Simulation summary

r2SCAN+DMFT on the frontier bands at 600 K run on TiOBr [Pmmn] finished: instantaneous m_loc along one axis (DMFT, frontier bands) = 1 μ_B